Calculated properties

crystal	space group	theory	result
SrCu6P2	#123	DFT-r2SCAN	ΔE_hull 8 meV atom⁻¹; cohesive energy Ec 3.91 eV per atom; D(EF) 0.25 per eV per atom; Sommerfeld parameter γ from the bare DOS at EF 5.31 mJ/(mol K²); theoretical density 6.48 g cm⁻³
Fe5Pt4Au	#123	DFT-r2SCAN	ΔE_hull 28 meV atom⁻¹; cohesive energy Ec 5.20 eV per atom; D(EF) 0.63 per eV per atom; Sommerfeld parameter γ from the bare DOS at EF 14.8 mJ/(mol K²); theoretical density 14.79 g cm⁻³; E_form (SOC) -0.247 eV per atom
LaPtSi	#198	DFT-r2SCAN	ΔE_hull 0.0 meV atom⁻¹; cohesive energy Ec 6.00 eV per atom; D(EF) 0.46 per eV per atom; Sommerfeld parameter γ from the bare DOS at EF 3.30 mJ/(mol K²); theoretical density 8.94 g cm⁻³; E_form (SOC) -1.234 eV per atom
Y3Mg2Au3In	#38	DFT-r2SCAN	ΔE_hull 0.0 meV atom⁻¹; cohesive energy Ec 3.96 eV per atom; D(EF) 0.64 per eV per atom; Sommerfeld parameter γ from the bare DOS at EF 13.59 mJ/(mol K²); theoretical density 8.31 g cm⁻³; E_form (SOC) -0.828 eV per atom
WCrP2	#26	DFT-r2SCAN	ΔE_hull 78 meV atom⁻¹; cohesive energy Ec 4.99 eV per atom; D(EF) 0.49 per eV per atom; Sommerfeld parameter γ from the bare DOS at EF 4.60 mJ/(mol K²); theoretical density 9.01 g cm⁻³; E_form (SOC) -0.424 eV per atom
Rb2CrI4	#139	r²SCAN+U+rVV10	ΔE_hull 26 meV atom⁻¹; D(EF) 0.11 per eV per atom; Sommerfeld parameter γ from the bare DOS at EF 1.75 mJ/(mol K²); theoretical density 4.19 g cm⁻³; E_form (SOC) -1.187 eV per atom
Mg4PdAgAu2	R-3m	DFT-r2SCAN	ΔE_hull 0.0 meV atom⁻¹; cohesive energy Ec 3.14 eV per atom; D(EF) 0.24 per eV per atom; Sommerfeld parameter γ from the bare DOS at EF 4.48 mJ/(mol K²); theoretical density 8.56 g cm⁻³; E_form (SOC) -0.561 eV per atom
Ti3Mn2Rh	#123	DFT-r2SCAN	ΔE_hull 11 meV atom⁻¹; cohesive energy Ec 4.74 eV per atom; D(EF) 0.45 per eV per atom; Sommerfeld parameter γ from the bare DOS at EF 6.42 mJ/(mol K²); theoretical density 7.22 g cm⁻³